monoclinic V2RhPd8 [C2/m] / r²SCAN / states at the Fermi level per eV per atom of its element (V 3d): 1.16 / states at the Fermi level per eV per atom of its element (Rh 4d): 1.44 / states at the Fermi level per eV per atom of its element (Pd 4d): 0.46
triclinic MnNb4O12 [P1] / r2SCAN+U / elastic constant (C45): 1.1 GPa / elastic constant (C46): -2.3 GPa / elastic constant (C56): -4.8 GPa
kesterite Cu2CdGeS4 [I-4] / vdW-DF-cx / calculated smallest direct gap: 0.467 eV [experiment: Cu2CdGeS4 (orthorhombic, Pmn21): band gap 2.05 eV]
orthorhombic V2CoPt6 [Fmmm] / r²SCAN / field gradient Vzz (V): -2.05 ×10²¹ V/m² / field gradient's asymmetry (V): 0.29 / quadrupole coupling size (V): 2.58 MHz / highest NQR line (V): 0.548 MHz / field gradient Vzz (Co): -3.30 ×10²¹ V/m² / field gradient's asymmetry (Co): 0.01
YCuBi2 [P4/nmm] / r2SCAN+rVV10 / electrons per atom (filled shells, Y 4d): 2.2 / band centre from the Fermi level (filled shells, Y 4d): -2.69 eV / electrons per atom (filled shells, Cu 3d): 9.8 / band centre from the Fermi level (filled shells, Cu 3d): -3.36 eV / electrons per atom (filled shells, Bi 6s): 1.7 / band centre from the Fermi level (filled shells, Bi 6s): -11.36 eV
rhombohedral ordered Ba0.5Ca0.5Se [R3m] / r2SCAN+rVV10 / electron density of states mass: 1.4 m_e / effective density of conduction states at 300 K: 4.2e+19 per cm³ / distance to the next conduction band: 1.92 eV / hole mass: 0.51 m_e / hole density of states mass: 0.64 m_e / effective density of valence states at 300 K: 1.3e+19 per cm³
monoclinic IrSbAs [P2_1/c], electron carriers / r2SCAN with spin–orbit coupling (remark: The undoped crystal's own electrons and holes change the coefficient by 10 μV/K or more up to 10¹⁹ per cm³ at 900 K, and the second set's often at heavier doping and lower temperature too. Those values hang on the gap, and on giving electrons and holes the same relaxation time. r2SCAN usually makes a gap too narrow. HSE06 gives these bands a gap of 1.22 eV) / highest power factor over relaxation time (300 K): 26 ×10¹⁰ W/(m K² s) / highest power factor over relaxation time (600 K): 58 ×10¹⁰ W/(m K² s) / highest power factor over relaxation time (900 K): 77 ×10¹⁰ W/(m K² s)
Ba4Ir3NbO12 [R-3m] / r²SCAN / net moment: 0.00 μB per atom
GaSe(0001) [P6_3/mmc] on top of hexagonal Al5C3N(0001) / r2SCAN+rVV10 with HSE06 band edges / valence offset (film less substrate): -0.656 eV / conduction offset (film less substrate): -1.16 eV
hexagonal Hf(0001) on tetragonal Ba4Sb2O(001) / r2SCAN+rVV10 (remark: this method failed a lab check: work of separation) / work of separation: 1.34 J/m²
B substituting for Ge or Si at the PtSi(110)/Si0.5Ge0.5(111) interface, 1.25×10¹⁴ per cm² / r²SCAN (remark: an idealized interface; this method failed its lab check) / energy relative to the main interface site (in place of Ge, in the interior of Si0.5Ge0.5): 0.54 eV / energy relative to the main interface site (in place of Si, in the interior of Si0.5Ge0.5): 0.54 eV / energy relative to the main interface site (in place of Ge, in the sixth atomic layer of Si0.5Ge0.5): 0.53 eV / energy relative to the main interface site (in place of Ge, in the third atomic layer of Si0.5Ge0.5): 0.37 eV / energy relative to the main interface site (in place of Ge, in the second atomic layer of Si0.5Ge0.5): 0.50 eV / energy relative to the main interface site (in place of Si, in the first atomic layer of Si0.5Ge0.5): 0.43 eV
Si–Mg–O–N glass (28.6 at.% Si, 12.8 at.% Mg, 35.7 at.% O and 22.8 at.% N) / r²SCAN (remark: a learned potential made the glass) / static dielectric constant: 8.026
TiNbO4, film with its surfaces parallel to the (110) planes, about 7 Å thick ({100} on the underlying tetragonal axes), with S for the outermost O / r²SCAN / density of states within about 0.2 eV of the Fermi level: 0.368 states/eV per atom
tetragonal GeS2 [I-42d], at 600 K / r²SCAN / median free path (heat carriers): 18 nm / median speed (heat carriers): 2.2 km/s / median lifetime (heat carriers): 7.6 ps
Al6N5As [R3] / TASK / mean electron mass: 0.29 electron masses
orthorhombic SrFe2OS2 [Pmmn] / r²SCAN / Neel temperature: 83 K / mean field temperature: 502 K / Curie Weiss temperature: -329 K
cubic ordered Sr0.5Ca0.5Zr0.5Ti0.5O3 [F-43m] / r²SCAN (remark: has imaginary modes) / most imaginary phonon frequency: -194 cm-1 / highest phonon frequency: 875 cm-1
Zr2TiSe3Te3 [P3m1], at 4.5 GPa / r2SCAN+D3(BJ) / lattice constant a: 3.710 Å / lattice constant c: 18.27 Å / density: 6.480 g/cm³ / mean distance to the nearest neighbour: 2.703 Å / shortest distance from Zr to its first shell of neighbours: 2.644 Å / longest distance from Zr to its first shell of neighbours: 2.858 Å
monoclinic ZnNiF4 [C2/c] / r2SCAN+U / electrons per atom (filled shells, Zn 3d): 10 / band centre from the valence band top (filled shells, Zn 3d): -3.16 eV / electrons per atom (filled shells, Ni 3d): 8.1 / band centre from the valence band top (filled shells, Ni 3d): -1.58 eV / electrons per atom (filled shells, F 2p): 5.8 / band centre from the valence band top (filled shells, F 2p): -2.95 eV
AlAs/Al0.4375Ga0.5625As interface (substrate: AlAs(110)) / HSE06 with spin–orbit coupling / electron barrier from the first layer into the second: 0.229 eV / hole barrier from the first layer into the second: -0.334 eV / calculated first layer's gap: 1.992 eV / calculated second layer's gap: 1.888 eV
Ag2HgSnSe3S [Cm], holes / r2SCAN with spin–orbit coupling (remark: The undoped crystal's own electrons and holes change the coefficient by 10 μV/K or more up to 10¹⁸ per cm³ at 300 K, up to 10¹⁹ at 600 K and up to 10²⁰ at 900 K, and the second set's often at heavier doping and lower temperature too. Those values, of which some even have their sign reversed, hang on the gap, and on giving electrons and holes the same relaxation time. r2SCAN usually makes a gap too narrow. HSE06 gives these bands a gap of 0.57 eV) / Seebeck coefficient at 300 K (doping 1e+18 per cm³): 122 μV/K / Seebeck coefficient at 300 K (doping 1e+19 per cm³): 326 μV/K / Seebeck coefficient at 300 K (doping 1e+20 per cm³): 172 μV/K / Seebeck coefficient at 300 K (doping 1e+21 per cm³): 72 μV/K
tetradymite-type Bi2Te2Se, at 300 K / r2SCAN+rVV10 / median speed (heat carriers along the worst direction): 0.90 km/s / median lifetime (heat carriers along the worst direction): 88 ps
triclinic C22H12N4 [P-1], S_N, site 2i at 0.39 0.5 0.82, in equilibrium with the phases into which the crystal would decompose / r2SCAN+rVV10 with HSE06 band edges (remark: further charges may be stable) / formation energy with Fermi level at valence band top (charge 0): 0.62 eV / formation energy with Fermi level at valence band top (charge -1): 2.39 eV
orthorhombic Bi2TeO6(110) on trigonal Mg4Ta2O9(0001) / r2SCAN+rVV10 / work of separation: 1.53 J/m² / shortest distance across: 1.91 Å / interface dipole: 0.999 eV
Si–Al–O–N glass (29.3 at.% Si, 12.6 at.% Al, 19.2 at.% O and 38.9 at.% N) / r2SCAN+rVV10 (remark: a learned potential made the glass) / electronic dielectric constant: 3.56 / static dielectric constant: 8.22
rhombohedral Ag6Au7 [R-3m] / r²SCAN / energy of formation: 0.01 eV per atom
wurtzite-stannite Cu2MnSiSe4, neutral V_Cu, Cu-rich / r²SCAN / defect formation energy: 0.22 eV
TiTe2 [R-3m] / r2SCAN+rVV10 / unscreened plasma energy of free electrons: 2.67 eV / least unscreened plasma energy over polarisations: 0.81 eV / lowest plasmon: 5.97 eV / sunlight absorbed by an opaque piece: 57 % / daylight through a 10 nm film: 47 % / width of hyperbolic range: 0.14 eV
cubic Cs2PtH6(110) surface [Fm-3m], top layer 2 H, then Cs2PtH2 / r²SCAN / surface energy: 0.18 J/m²
rock-salt GaN [Fm-3m] / r²SCAN / mean longitudinal polar phonon: 83 meV
BeCdSn2As4 [I-4], electrons / r2SCAN with spin–orbit coupling (remark: The undoped crystal's own electrons and holes change the coefficient by 10 μV/K or more up to 10¹⁸ per cm³ at 900 K, and the second set's often at heavier doping and lower temperature too. Those values hang on the gap, and on giving electrons and holes the same relaxation time. r2SCAN usually makes a gap too narrow. HSE06 gives these bands a gap of 0.77 eV) / highest power factor over relaxation time (300 K): 3.9 ×10¹⁰ W/(m K² s) / highest power factor over relaxation time (600 K): 16 ×10¹⁰ W/(m K² s) / highest power factor over relaxation time (900 K): 38 ×10¹⁰ W/(m K² s)
rutile TiO2 [P42/mnm], Al on Ti's site / DD-RSH-CAM / emission width at 300 K (electron capture at charge 0): 0.80 eV